Computed values

## B2 TiOs (Pm-3m)
r2SCAN results
resistivity rise at 300 K: 0.40 % per K
resistivity at 77 K: 0.42 μΩ cm
resistivity of 8nm wire along best of three axes at 300 K: 29 μΩ cm
current weighted mean free path at 300 K: 60 nm
Drude lifetime at 300 K: 64 fs
electronic thermal conductivity by Wiedemann Franz at 300 K: 170 W/(m K)

## SmCuPb (P6₃mc)
r2SCAN results
resistivity rise at 300 K: 0.35 % per K
resistivity at 77 K: 6.9 μΩ cm
resistivity of 8nm wire along best of three axes at 300 K: 91 μΩ cm
current weighted mean free path at 300 K: 31 nm
Drude lifetime at 300 K: 42 fs
electronic thermal conductivity by Wiedemann Franz at 300 K: 21 W/(m K)

## TaNbC₂ (P4/mmm)
PBEsol with spin–orbit coupling results
resistivity rise at 300 K: 0.41 % per K
resistivity at 77 K: 2.1 μΩ cm
resistivity of 8nm wire along best of three axes at 300 K: 21 μΩ cm
current weighted mean free path at 300 K: 4.4 nm
Drude lifetime at 300 K: 4.9 fs
electronic thermal conductivity by Wiedemann Franz at 300 K: 44 W/(m K)

## Sc₄GeTe₃ (Cmmm)
r2SCAN results
resistivity rise at 300 K: 0.36 % per K
resistivity at 77 K: 5.3 μΩ cm
resistivity of 8nm wire along best of three axes at 300 K: 52 μΩ cm
current weighted mean free path at 300 K: 6.5 nm
Drude lifetime at 300 K: 14 fs
electronic thermal conductivity by Wiedemann Franz at 300 K: 21 W/(m K)